Ti4Ir3Cu (Fmmm) | r2SCAN | modulus of the copper nuclear quadrupole coupling e²Qq/h 19.9 MHz | maximum copper nuclear quadrupole resonance (NQR) frequency 10.1 MHz
C16H14Cl2N2O2 (P21/c) | r2SCAN+rVV10 | modulus of the nitrogen nuclear quadrupole coupling e²Qq/h 3.73 MHz | maximum nitrogen nuclear quadrupole resonance (NQR) frequency 3.15 MHz | EFG tensor eigenvalue V_zz for Cl 35.2 ×10²¹ V/m² | EFG asymmetry parameter η at the Cl site 0.11 | modulus of the chlorine nuclear quadrupole coupling e²Qq/h 69.6 MHz | maximum chlorine nuclear quadrupole resonance (NQR) frequency 34.9 MHz
ScHf₂Ni₄Si₄ (Immm) | r2SCAN | modulus of the hafnium nuclear quadrupole coupling e²Qq/h 908 MHz | maximum hafnium nuclear quadrupole resonance (NQR) frequency 181 MHz | EFG tensor eigenvalue V_zz for Ni -1.84 ×10²¹ V/m² | EFG asymmetry parameter η at the Ni site 0.81 | modulus of the nickel nuclear quadrupole coupling e²Qq/h 7.22 MHz | maximum nickel nuclear quadrupole resonance (NQR) frequency 3.98 MHz
SrAg5In (I-4m2) | r2SCAN | modulus of the indium nuclear quadrupole coupling e²Qq/h 43.8 MHz | maximum indium nuclear quadrupole resonance (NQR) frequency 7.31 MHz
BaZrAs (P4/nmm) | r2SCAN+rVV10 | modulus of the zirconium nuclear quadrupole coupling e²Qq/h 8.04 MHz | maximum zirconium nuclear quadrupole resonance (NQR) frequency 2.41 MHz | EFG tensor eigenvalue V_zz for As 2.75 ×10²¹ V/m² | EFG asymmetry parameter η at the As site 0.10 | maximum arsenic nuclear quadrupole resonance (NQR) frequency 10.3 MHz
BaV₂F₈ (C2/m) | r2SCAN+U | modulus of the vanadium nuclear quadrupole coupling e²Qq/h 10.8 MHz | maximum vanadium nuclear quadrupole resonance (NQR) frequency 2.29 MHz
Na₃Cu(NO₃)(P₂O₇)·3H₂O (P2₁/m) | r2SCAN+U | modulus of the nitrogen nuclear quadrupole coupling e²Qq/h 0.227 MHz | maximum nitrogen nuclear quadrupole resonance (NQR) frequency 0.215 MHz
LaZnAl₃ (I-4m2) | r2SCAN | modulus of the zinc nuclear quadrupole coupling e²Qq/h 11.0 MHz | maximum zinc nuclear quadrupole resonance (NQR) frequency 3.30 MHz
BeIn2S4 (I-42m) | r2SCAN | modulus of the indium nuclear quadrupole coupling e²Qq/h 19.7 MHz | maximum indium nuclear quadrupole resonance (NQR) frequency 3.28 MHz | EFG tensor eigenvalue V_zz for S -10.5 ×10²¹ V/m² | EFG asymmetry parameter η at the S site 0.46 | modulus of the sulfur nuclear quadrupole coupling e²Qq/h 17.6 MHz | maximum sulfur nuclear quadrupole resonance (NQR) frequency 9.08 MHz
LaPd₆Al (P4/mmm) | r2SCAN | modulus of the aluminum nuclear quadrupole coupling e²Qq/h 2.34 MHz | maximum aluminum nuclear quadrupole resonance (NQR) frequency 0.702 MHz
EuGa₂Sb₂O₇ (R32) | r2SCAN | modulus of the gallium nuclear quadrupole coupling e²Qq/h 2.71 MHz | maximum gallium nuclear quadrupole resonance (NQR) frequency 1.35 MHz | EFG tensor eigenvalue V_zz for Sb -33.0 ×10²¹ V/m² | EFG asymmetry parameter η at the Sb site 0.00 | modulus of the antimony nuclear quadrupole coupling e²Qq/h 433 MHz | maximum antimony nuclear quadrupole resonance (NQR) frequency 130 MHz
Ag2CuAl (P4mm) | r2SCAN | modulus of the aluminum nuclear quadrupole coupling e²Qq/h 0.703 MHz | maximum aluminum nuclear quadrupole resonance (NQR) frequency 0.211 MHz
Eu2YbTaO6 (C2/m) | r2SCAN | modulus of the tantalum nuclear quadrupole coupling e²Qq/h 373 MHz | maximum tantalum nuclear quadrupole resonance (NQR) frequency 77.6 MHz
In₄CrCl₆ (P4/mnc) | r2SCAN+U+rVV10 | modulus of the chromium nuclear quadrupole coupling e²Qq/h 31.8 MHz | maximum chromium nuclear quadrupole resonance (NQR) frequency 15.9 MHz
MoCrRuPt (Pmmm) | r2SCAN | modulus of the chromium nuclear quadrupole coupling e²Qq/h 2.89 MHz | maximum chromium nuclear quadrupole resonance (NQR) frequency 1.51 MHz | EFG asymmetry parameter η at the Ru site 0.99 | modulus of the ruthenium nuclear quadrupole coupling e²Qq/h 34.8 MHz | maximum ruthenium nuclear quadrupole resonance (NQR) frequency 9.23 MHz
Pb₂Cu(OH)₂Cl₃ (I4₁/acd) | r2SCAN+rVV10 | modulus of the hydrogen nuclear quadrupole coupling e²Qq/h 0.279 MHz | maximum hydrogen nuclear quadrupole resonance (NQR) frequency 0.210 MHz
ScNi3CuB (P6/mmm) | r2SCAN | modulus of the copper nuclear quadrupole coupling e²Qq/h 23.1 MHz | maximum copper nuclear quadrupole resonance (NQR) frequency 11.6 MHz | EFG tensor eigenvalue V_zz for B -0.59 ×10²¹ V/m² | EFG asymmetry parameter η at the B site 0.00 | modulus of the boron nuclear quadrupole coupling e²Qq/h 0.583 MHz | maximum boron nuclear quadrupole resonance (NQR) frequency 0.292 MHz
MnZn₃ (P6₃/mmc) | r2SCAN | modulus of the zinc nuclear quadrupole coupling e²Qq/h 6.23 MHz | maximum zinc nuclear quadrupole resonance (NQR) frequency 1.80 MHz
La₆RuIr (R-3) | r2SCAN | modulus of the ruthenium nuclear quadrupole coupling e²Qq/h 2.82 MHz | maximum ruthenium nuclear quadrupole resonance (NQR) frequency 0.846 MHz
Zn2GaAl4 (R-3m) | r2SCAN | modulus of the gallium nuclear quadrupole coupling e²Qq/h 8.66 MHz | maximum gallium nuclear quadrupole resonance (NQR) frequency 4.33 MHz
MnAl (P4/nmm) | r2SCAN | modulus of the aluminum nuclear quadrupole coupling e²Qq/h 4.95 MHz | maximum aluminum nuclear quadrupole resonance (NQR) frequency 1.48 MHz
Ba₂CuIn₄Ga₃ (P-4m2) | r2SCAN | modulus of the copper nuclear quadrupole coupling e²Qq/h 11.1 MHz | maximum copper nuclear quadrupole resonance (NQR) frequency 5.55 MHz
MnCuAu₂ (I4/mmm) | r2SCAN | modulus of the copper nuclear quadrupole coupling e²Qq/h 4.44 MHz | maximum copper nuclear quadrupole resonance (NQR) frequency 2.22 MHz
ScZrIr6 (P4/mmm) | r2SCAN | modulus of the zirconium nuclear quadrupole coupling e²Qq/h 1.82 MHz | maximum zirconium nuclear quadrupole resonance (NQR) frequency 0.546 MHz